DFT results

We ran r2SCAN on tetragonal Li2CaHfF8 (space group I-4, #82) (for T = 600 K) and found that its lattice contribution to the thermal conductivity is 2.2 W/m·K, its lattice contribution to thermal conductivity in the isotopically pure limit is 2.2 W/m·K, its κ_lat (grain size 100 nm) is 1.9 W/m·K, its phonon thermal diffusivity is 0.63 mm²/s, its heat capacity at constant volume (Cv) is 3.47 MJ/(m³ K) and its heat-capacity-weighted anharmonic phonon linewidth as a percentage of frequency is 6.4. When tetragonal Mg2B24C (space group P-4n2, #118) is calculated with r2SCAN (remark: signs depend on the cell's orientation), the ionic contribution to the clamped EO tensor element r13 is 0.00 pm/V and the ionic contribution to the clamped EO tensor element r51 is 0.02 pm/V.